Computed values

Within r2SCAN+rVV10, Fr₄PoS (P4/mmm, tetragonal) is found to have a me* (DOS) of 0.26 m_e, an effective density of states in the conduction band at room temperature of 3.4e+18 cm^-3, a splitting between the lowest and second-lowest conduction bands of 1.00 eV, an effective mass (holes) of 2.6 m_e, a hole density-of-states effective mass of 4.6 m_e and a valence band effective density of states Nv at room temperature of 2.5e+20 cm^-3.